* Ca2La4As3N2 in I4/mmm, tetragonal, neutral oxygen at an interstitial site, 33-atom supercell: SG4 electronic density of states near the Fermi level (within about 0.4 eV) 0.148 states/eV per atom